Simulation summary

| crystal | space group | case | theory | remark | result |
|---|---|---|---|---|---|
| MgTiN2 | R-3m | (10-14) surface, ending in MgTiN2 over MgTiN2, from the bulk band edges | r2SCAN | - | surface electron affinity 3.5 eV |
| a-IGZO (Ga:In:Zn = 39:39:22) | - | - | r2SCAN+rVV10 | a learned potential made the glass; this method failed its lab check; its conductivities tend to be low | thermal conductivity at 100 K from Allen-Feldman theory 0.451 W/mK; thermal conductivity at 150 K from Allen-Feldman theory 0.585 W/mK; thermal conductivity at 200 K from Allen-Feldman theory 0.675 W/mK; thermal conductivity at 250 K from Allen-Feldman theory 0.737 W/mK; thermal conductivity at 400 K from Allen-Feldman theory 0.831 W/mK; thermal conductivity at 500 K from Allen-Feldman theory 0.859 W/mK |
| BaSrCa5Bi2SiO6 | Cmcm | - | HSE06 | - | calculated bandgap 1.6 eV |
| Rh3Cu6InSn2 | C2/m | +4.5% shear strain between [010] and [100] | optB88-vdW | - | mean density of states in a window of roughly ±0.4 eV centred on E$_{F}$ 0.377 states/eV per atom |
| Mg3Ag8 | C2/m | - | r2SCAN | - | unscreened plasma frequency 7.90 eV; v$_{F}$,rms 12.3 ×10⁵ m/s; product of resistivity and mean free path 9.96 ×10⁻¹⁶ Ω m²; minimum plasma frequency 7.35 eV; highest plasma frequency ω$_{p}$ in any direction 8.57 eV; best-axis ρλ 8.65 ×10⁻¹⁶ Ω m² |
| RbSmMo2O8 | Pbcn | - | r2SCAN | - | electron density-of-states effective mass 3.8 mₑ; N$_{c}$ at room temperature 1.8e+20 per cm³; energy distance from the lowest conduction band to the next 0.00 eV; effective hole mass 4.3 mₑ; hole density-of-states effective mass 6.7 mₑ; VB effective density of states at room temperature 4.4e+20 per cm³ |
| ZnGa(CN$_{2}$)N | P$\bar{4}$2$_{1}$m, No. 113 | - | r2SCAN+rVV10 | - | atomic volume 12 Å³ per atom |
| trigonal RbMoS2O8 | P-3 | - | r2SCAN+U shifted to the HSE06 gap | - | refractive index extrapolated to infinite wavelength 1.68; high-frequency relative permittivity 2.81; RI at 589 nm 1.70; Δn(λ → ∞) 0.011; Δn at 589 nm 0.012; ν$_{d}$ 47 |
| Sc$_{5}$MgZn$_{6}$ | Immm, No. 71 | - | r2SCAN | - | intraband plasma frequency Ω$_{p}$ 3.5 eV; r.m.s. band velocity at the Fermi level 0.38 ×10⁶ m/s; N(E$_{F}$) for both spins 0.59 per eV per atom; EPC constant λ 0.33; transport EPC parameter 0.36; phonon energy ħω where cumulative λ$_{tr}$(ω) reaches λ$_{tr}$/2 14 meV |
| AgYTe$_{2}$ | I$\bar{4}$2d, No. 122 | - | PBEsol | - | isotropic shear modulus μ (Hill approximation) 3.44 GPa; polycrystalline Young's modulus (Hill) 10.03 GPa; elastic stiffness constant C$_{11}$ 44.23 GPa; elastic stiffness constant C$_{12}$ 36.95 GPa; elastic stiffness constant C$_{13}$ 40.38 GPa |
| ThMoB$_{4}$ | Cmmm, No. 65 | (010) facet, outermost layer Th, subsurface 2 B | r2SCAN | - | direction-averaged surface stress (tensile positive) 4.5 N/m |
| KH$_{3}$F$_{4}$ | R$\bar{3}$c, No. 167 | - | r2SCAN | - | per-atom electron population of the occupied K(3p) states 6.0; mean energy of the filled potassium 3p states measured from the valence band edge -8.32 eV; per-atom electron population of the occupied H(1s) states 0.3; mean energy of the filled hydrogen 1s states measured from the valence band edge -4.54 eV; per-atom electron population of the occupied F(2p) states 5.6; mean energy of the filled fluorine 2p states measured from the valence band edge -1.06 eV |
| Hg$_{3}$SeTe$_{2}$ | P3m1, No. 156 | - | r2SCAN | - | lowest zone-center optical phonon frequency (negative if imaginary) 17.04 cm-1 |
| LaY$_{9}$Sc$_{2}$ | P4/mmm, No. 123 | - | r2SCAN | - | magnetic moment per atom 0.0 μ_B/atom |
| double perovskite Sr$_{2}$YSbO$_{6}$ | - | oxygen vacancy (VO), 4e site at (0.19, 0.02, 0.27), most favorable growth conditions for the defect | r2SCAN with HSE06 band edges | further charges may be stable | defect formation energy E^f for a mid-gap Fermi level 1.71 eV |
| Tb$_{2}$Al$_{3}$Si$_{2}$ | C2/m, No. 12 | - | r2SCAN | - | imaginary part of the interband dielectric function at 0.5 eV 33; imaginary part of the interband dielectric function at 0.75 eV 32; imaginary part of the interband dielectric function at 1 eV 32; imaginary part of the interband dielectric function at 1.25 eV 30; imaginary part of the interband dielectric function at 1.5 eV 29; imaginary part of the interband dielectric function at 2 eV 27 |